Computed values

compound; symmetry; functional; remark; result
Ga3AlP4; Cm; GFN1-xTB (tight binding); -; "cell volume V 355.2 Å³; number of formula units Z 2"
GaCdCuSe3; #8; DFT-LDA; -; "cell volume V 277.2 Å³; number of formula units Z 2"
2H delafossite AlCuO2; -; r²SCAN+U; -; "volume of the conventional unit cell 79.44 Å³; number of formula units Z 2"
Pt4YGe12; #204; r²SCAN; -; cell volume (34 atoms) 642.9 Å³
B2 PdLu; -; GGA-PBE; -; unit cell volume (Z = 1) 40.92 Å³
SnIrO4; Cmmm; r²SCAN+rVV10; -; unit cell volume (Z = 2) 136.7 Å³
YbSn3; Pm-3m; r²SCAN; -; "conventional cell volume 102.7 Å³; number of formula units Z 1; volume per atom 25.67 Å³"
CaSnTe2; R-3m; GGA-PBEsol; -; "unit cell volume (hexagonal axes) 380.1 Å³; number of formula units Z 3"
AgAu; #74; MACE-MPA-0 (machine-learned potential); -; "cell volume V (40 atoms) 719.0 Å³; volume per atom 17.98 Å³"
V5Si3B; #193; r²SCAN; -; "cell volume 214.0 Å³; number of atoms in the cell 18; volume per atom 11.89 Å³"
Ti4GaSn; P-6m2; PET-OMAD-S (machine-learned potential); -; "cell volume 100.4 Å³; number of formula units Z 1"
AlZrHf2N; #63; r²SCAN; -; "unit-cell volume (20 atoms) 337.4 Å³; volume per atom 16.87 Å³"
Fe3Ge; Fm-3m; HSE; -; "unit cell volume 203.1 Å³; number of atoms in the cell 16; volume per atom 12.70 Å³"
HAsO3; #102; r²SCAN+rVV10; -; "cell volume V 161.8 Å³; number of formula units Z 4"
NiPdSi2; P21; PET-OMat-S (machine-learned potential); -; cell volume (8 atoms) 104.1 Å³
KCsAsF6; #156; HSE; -; "volume of the conventional unit cell 175.1 Å³; number of formula units Z 1"
Ga2SnS; I-42d; DFT-LDA; -; unit cell volume (16 atoms) 381.0 Å³
SnCu2S2Se; #44; r²SCAN; -; "volume of the unit cell 252.1 Å³; number of formula units Z 2"
Co5PtCu; I4mm; EAM (force field); -; "conventional cell volume 164.2 Å³; number of formula units Z 2"
GaIn2Al5Sb4As4; #1; r²SCAN; -; "unit-cell volume 448.3 Å³; number of atoms in the cell 16"
chalcopyrite InAgTe2; -; r²SCAN+rVV10; -; unit cell volume (Z = 4) 536.3 Å³
ZnCu2GeS2TeSe; #1; PET-OMAD-S (machine-learned potential); -; "unit cell volume 166.6 Å³; number of atoms in the cell 8; volume per atom 20.82 Å³"
SrAg4SnO4; C2; GGA-PBEsol; doubtful: it relaxed to a cell whose proportions differ from the given one's by over 8%; "unit-cell volume 323.6 Å³; number of atoms in the cell 20"
ordered Al0.5In0.5N; #166; GGA-PBEsol; -; "cell volume V (hexagonal axes) 125.1 Å³; number of atoms in the cell 12; volume per atom 10.42 Å³"
In2GaB2As5; #8; r²SCAN; -; unit cell volume (Z = 2) 414.2 Å³
Ni4Pd4Si3Ge; #107; PET-OMat-S (machine-learned potential); -; "cell volume (24 atoms) 314.1 Å³; volume per atom 13.09 Å³"
GaBePSe; #31; HSE; -; "unit cell volume 301.1 Å³; number of atoms in the cell 16; volume per atom 18.82 Å³"
Fe4Ag3LaO12; #204; r²SCAN; -; unit cell volume (Z = 2) 436.4 Å³
Zr2HfSe4; #1; r²SCAN; -; unit cell volume (14 atoms) 315.1 Å³
CdThF6; Fm-3m; GGA-PBEsol; -; "unit cell volume (32 atoms) 701.3 Å³; volume per atom 21.92 Å³"
SnHfCd2Cu4S8; #38; HSE; -; conventional cell volume (32 atoms) 687.5 Å³
FeAuF4; C2/m; PBE+U; -; unit cell volume (12 atoms) 218.4 Å³